{"compound": "Zn5Au4", "space_group": "C2/m", "method": "r2SCAN meta-GGA", "conventional cell volume [Å³]": 279.5, "number of atoms in the cell": 18}
{"compound": "Y8Ge5C2", "space_group": "I-4", "method": "r2SCAN meta-GGA", "conventional cell volume (Z = 2) [Å³]": 664.5}
{"compound": "Zn2SiS4", "space_group": "I-42m", "method": "r2SCAN meta-GGA", "conventional cell volume [Å³]": 289.5, "number of formula units Z": 2, "volume per atom [Å³]": 20.68}
{"compound": "Rh2LaO5", "space_group": "Pnma", "method": "r2SCAN meta-GGA", "conventional cell volume (32 atoms) [Å³]": 376.0, "volume per atom [Å³]": 11.75}
{"compound": "CsGdMnSe3", "space_group": "Cmcm", "method": "PBE+U", "conventional cell volume [Å³]": 773.0, "number of formula units Z": 4}
{"compound": "SrAuBi", "space_group": "I41md", "method": "GGA-PBEsol", "conventional cell volume (Z = 4) [Å³]": 360.8}
{"compound": "Ni3PdCo", "space_group": "Imm2", "method": "EAM (force field)", "conventional cell volume (10 atoms) [Å³]": 118.7}
{"compound": "MoLa2MgO6", "space_group": "R-3", "method": "mBEEF", "conventional cell volume (hexagonal axes) [Å³]": 377.3, "number of formula units Z": 3}
{"compound": "IrB2", "space_group": "C2/m", "method": "r2SCAN+rVV10", "conventional cell volume (12 atoms) [Å³]": 111.4}
{"compound": "rhombohedral UCaO4", "method": "PBEsol+U", "conventional cell volume (hexagonal axes) [Å³]": 225.0, "number of formula units Z": 3}
{"compound": "BaEuTi2O6", "space_group": "I-42m", "method": "MACE-MPA-0 (machine-learned potential)", "conventional cell volume (20 atoms) [Å³]": 253.9, "volume per atom [Å³]": 12.70}
{"compound": "ReBaO3", "space_group": "P63/mmc", "method": "r2SCAN meta-GGA", "conventional cell volume [Å³]": 407.7, "number of formula units Z": 6}
{"compound": "MgV4O9", "space_group": "P4/n", "method": "r2SCAN+U", "conventional cell volume (Z = 2) [Å³]": 321.4}
{"compound": "AlAgSe2", "space_group": "P-4m2", "method": "r2SCAN meta-GGA", "conventional cell volume (4 atoms) [Å³]": 98.17}
{"compound": "IrHf2Si2", "space_group": "Immm", "method": "HSE06 hybrid DFT", "conventional cell volume (10 atoms) [Å³]": 162.5}
{"compound": "Ti3Mn3Ir2RhSn3", "space_group": "Imm2", "method": "PET-OMat-S (machine-learned potential)", "conventional cell volume [Å³]": 361.9, "number of formula units Z": 2}
{"compound": "UMoB4", "space_group": "Cmmm", "method": "GGA-PBE", "conventional cell volume [Å³]": 250.6, "number of atoms in the cell": 24, "volume per atom [Å³]": 10.44}
{"compound": "GaKC2O6", "space_group": "R-3", "method": "GGA-PBEsol", "conventional cell volume (hexagonal axes) [Å³]": 356.8, "number of formula units Z": 3}
{"compound": "PbBr3", "space_group": "R-3", "method": "r2SCAN meta-GGA", "conventional cell volume (hexagonal axes) [Å³]": 827.8, "number of formula units Z": 6, "volume per atom [Å³]": 34.49}
{"compound": "Sc3GaTe6", "space_group": "Cmc21", "method": "r2SCAN+rVV10", "conventional cell volume [Å³]": 1152, "number of atoms in the cell": 40, "volume per atom [Å³]": 28.79}
{"compound": "GaRhHf", "space_group": "P-62m", "method": "r2SCAN+SOC", "conventional cell volume (Z = 3) [Å³]": 148.4, "volume per atom [Å³]": 16.49}
{"compound": "Sn2SeS3", "space_group": "R-3m", "method": "HSE06 hybrid DFT", "conventional cell volume (hexagonal axes) [Å³]": 880.9, "number of formula units Z": 6}
{"compound": "Rh", "space_group": "R-3m", "method": "DFT-LDA", "conventional cell volume (hexagonal axes, 9 atoms) [Å³]": 119.4}
{"compound": "Mo3Ti3C2P4", "space_group": "P-3m1", "method": "GGA-PBEsol", "conventional cell volume [Å³]": 156.1, "number of formula units Z": 1, "volume per atom [Å³]": 13.01}
{"compound": "Pb3SrO4", "space_group": "I4mm", "method": "GGA-PBEsol", "remark": "doubtful: it relaxed to a cell whose proportions differ from the given one's by over 8%", "conventional cell volume (Z = 2) [Å³]": 315.0}
{"compound": "MoCrYN4", "space_group": "Pc", "method": "r2SCAN meta-GGA", "conventional cell volume [Å³]": 622.2, "number of atoms in the cell": 56, "volume per atom [Å³]": 11.11}
{"compound": "zinc-blende SiGe", "space_group": "F-43m", "method": "WC", "conventional cell volume [Å³]": 171.5, "number of formula units Z": 4}
{"compound": "HgMg3O4", "space_group": "Cmmm", "method": "GGA-PBE", "conventional cell volume [Å³]": 177.8, "number of atoms in the cell": 16}
{"compound": "TeMoO6", "space_group": "Cmmm", "method": "GGA-PBE", "conventional cell volume (Z = 6) [Å³]": 721.6, "volume per atom [Å³]": 15.03}
{"compound": "Ta3NbN4O4", "space_group": "Cm", "method": "GGA-PBEsol", "conventional cell volume [Å³]": 321.7, "number of atoms in the cell": 24, "volume per atom [Å³]": 13.41}
{"compound": "Zn2CdMgO4", "space_group": "Amm2", "method": "revTPSS", "conventional cell volume [Å³]": 218.6, "number of atoms in the cell": 16, "volume per atom [Å³]": 13.66}
{"compound": "AlHf3N2", "space_group": "P63/mmc", "method": "GGA-PBEsol", "conventional cell volume [Å³]": 168.4, "number of atoms in the cell": 12}